formula  space group  theory  result
stannite Cu2ZnGeSe4  I-42m  r²SCAN  average Bader charge of Cu 0.42 e; average Bader charge of Zn 0.82 e; average Bader charge of Ge 0.97 e; average Bader charge of Se -0.66 e
AgPtIn2  No. 123  PBEsol  ab-plane ρ × λ 11.85 10⁻¹⁶ Ω m²; (ρλ)_c 11.64 10⁻¹⁶ Ω m²; Hill-averaged Poisson ratio 0.430; isotropic aggregate VP 3.413 km s⁻¹; transverse wave speed cT in a polycrystalline solid 1.195 km s⁻¹; θD from the mean sound velocity 153.6 K